formula & theory & remark & dielectric film density [g/cc] & optical permittivity of the dielectric \\
\hline
4H-SiC–amorphous SiTiO4 interface & r²SCAN & a learned potential made the glass & 2.429 & 2.849 \\